Simulation summary

[GGA-PBEsol] Mn-Cu-Al compound MnCu₃Al₆ (space group No. 156), (112̄0) surface, 8.2 Å film: surface energy γ = 1.5 J m⁻²